DFT results

Ru$_{3}$RhAu$_{4}$ (C222) / r²SCAN / bulk modulus 230 GPa
Sc$_{3}$ZrO$_{6}$ (Ia$\bar{3}$) / r2SCAN+rVV10 / bulk modulus 190 GPa
NaB$_{4}$C$_{2}$N$_{3}$ (C2/c) / r²SCAN / bulk modulus 104 GPa
Bi$_{2}$Se$_{2}$Te (R3m) / LDA / bulk modulus 45 GPa
Sc$_{6}$N$_{3}$SO$_{2}$ (C2/m) / HSE / bulk modulus 176 GPa
CuNb$_{4}$Te$_{2}$Se$_{6}$ (C2/m) / r²SCAN / bulk modulus 34 GPa
Cu (R-3m) / r²SCAN / bulk modulus 162 GPa; vs measured: Cu (Fm-3m): bulk modulus 140 GPa (cold-drawn)
V$_{2}$Pt$_{3}$ (Immm) / PET-MAD-S 1.6 (machine-learned potential) / bulk modulus 232 GPa
MnPd$_{7}$ (Fm$\bar{3}$m) / r²SCAN / bulk modulus 175 GPa
Rh$_{2}$ZnSi (Fm$\bar{3}$m) / r²SCAN / bulk modulus 233 GPa
Ba$_{2}$YO$_{4}$ (I4/mmm) / r²SCAN / bulk modulus 90 GPa
skutterudite rhodium triarsenide / revPBE+D3 / bulk modulus 133 GPa; vs measured: bulk modulus 130 GPa (skutterudite)